Simulation summary

compound, space group, theory, remark, result
interface between La (001) and C (001) (diamond structure), -, r²SCAN+rVV10 with HSE06 band edges, -, electron Schottky barrier 4.22 eV
CrNb₂B₂, P4/mbm, r²SCAN, the magnetic order is undecided, maximum local magnetic moment 0.36 Bohr magnetons; saturation magnetic polarisation J_s 0.03 T; magnitude of the spin polarization at the Fermi level 35 %; magnetic energy difference ΔE = E_other − E_FM (lowest-energy other order) 2 meV per magnetic atom